DFT results

- MgSc$_{2}$Se$_{3}$ (space group #71): DFT-r2SCAN wavelength of the dip in R(λ) 530 nm, R at the reflectance dip 5 %
- Ca3Ag2Sn (space group P-3m1): DFT-r2SCAN wavelength of the dip in R(λ) 510 nm, R at the reflectance dip 42 %
- SrPdZn$_{2}$Ge (space group #44): DFT-r2SCAN wavelength of the dip in R(λ) 660 nm, R at the reflectance dip 55 %
- La$_{3}$Rh$_{2}$Ga$_{3}$ (space group #189): DFT-r2SCAN wavelength of the dip in R(λ) 460 nm, R at the reflectance dip 47 %
- Zr4AuGaN2 (space group P-6m2): DFT-r2SCAN wavelength of the dip in R(λ) 430 nm, R at the reflectance dip 45 %
- Sr$_{2}$Cu$_{6}$P$_{5}$ (space group #139): DFT-r2SCAN wavelength of the dip in R(λ) 430 nm, R at the reflectance dip 39 %
- Ba$_{3}$Pd$_{4}$Bi$_{2}$As$_{2}$ (space group #164): r2SCAN+rVV10 wavelength of the dip in R(λ) 610 nm, R at the reflectance dip 39 %
- Mg$_{2}$Ru$_{2}$SnGe (space group #99): DFT-r2SCAN wavelength of the dip in R(λ) 440 nm, R at the reflectance dip 39 %
- YCo$_{2}$Sb$_{2}$ (space group #129): DFT-r2SCAN wavelength of the dip in R(λ) 500 nm, R at the reflectance dip 38 %
- lanthanum aluminum germanide (space group #187): DFT-r2SCAN wavelength of the dip in R(λ) 520 nm, R at the reflectance dip 39 %
- YSc$_{3}$Pd$_{4}$ (space group #123): DFT-r2SCAN wavelength of the dip in R(λ) 410 nm, R at the reflectance dip 21 %
- Sc$_{2}$Rh$_{2}$In (space group #71): DFT-r2SCAN wavelength of the dip in R(λ) 660 nm, R at the reflectance dip 43 %
- Hf$_{2}$Ir$_{5}$Ge (space group #55): DFT-r2SCAN wavelength of the dip in R(λ) 620 nm, R at the reflectance dip 51 %
- Cu2PSe3 (space group Imm2): DFT-r2SCAN wavelength of the dip in R(λ) 480 nm, R at the reflectance dip 30 %
- Dy$_{2}$Tl (space group #59): DFT-r2SCAN wavelength of the dip in R(λ) 400 nm, R at the reflectance dip 40 %
- ScNiRhIn (space group #216): DFT-r2SCAN wavelength of the dip in R(λ) 500 nm, R at the reflectance dip 41 %
- Y$_{2}$ThRu$_{3}$ (space group #164): DFT-r2SCAN wavelength of the dip in R(λ) 440 nm, R at the reflectance dip 43 %
- CaPt$_{2}$B (space group #180): DFT-r2SCAN wavelength of the dip in R(λ) 390 nm, R at the reflectance dip 40 %
- Ca2InGa (space group P4/mmm): DFT-r2SCAN wavelength of the dip in R(λ) 490 nm, R at the reflectance dip 46 %
- TaRhPd (space group #107): DFT-r2SCAN wavelength of the dip in R(λ) 610 nm, R at the reflectance dip 43 %
- HfCrIr2 (space group P4/mmm): DFT-r2SCAN wavelength of the dip in R(λ) 500 nm, R at the reflectance dip 47 %
- SrLa4Se5 (space group I4/mmm): r2SCAN+rVV10 wavelength of the dip in R(λ) 420 nm, R at the reflectance dip 8 %
- La2Au4Zn3Ga (space group P-4m2): DFT-r2SCAN wavelength of the dip in R(λ) 550 nm, R at the reflectance dip 60 %
- Sc$_{4}$NiRh$_{2}$Au (space group #166): DFT-r2SCAN wavelength of the dip in R(λ) 480 nm, R at the reflectance dip 27 %
- BaCa$_{3}$Ni (space group #221): DFT-r2SCAN wavelength of the dip in R(λ) 530 nm, R at the reflectance dip 46 %
- MgAg$_{2}$In (space group #194): DFT-r2SCAN wavelength of the dip in R(λ) 700 nm, R at the reflectance dip 62 %
- AgCu$_{2}$SbTe$_{4}$ (space group #121): r2SCAN+rVV10 wavelength of the dip in R(λ) 430 nm, R at the reflectance dip 32 %
- LaPtGeO (space group #129): DFT-r2SCAN wavelength of the dip in R(λ) 720 nm, R at the reflectance dip 27 %
- La$_{2}$Y$_{3}$ScTe$_{6}$ (space group #12): r2SCAN+rVV10 wavelength of the dip in R(λ) 490 nm, R at the reflectance dip 11 %
- Ba$_{2}$Pd$_{3}$ZnSb$_{4}$ (space group #115): r2SCAN+rVV10 wavelength of the dip in R(λ) 570 nm, R at the reflectance dip 34 %
- Sc$_{3}$Al (space group #221): DFT-r2SCAN wavelength of the dip in R(λ) 400 nm, R at the reflectance dip 38 %
- LaAu$_{4}$Al$_{8}$Si (space group #139): DFT-r2SCAN wavelength of the dip in R(λ) 650 nm, R at the reflectance dip 44 %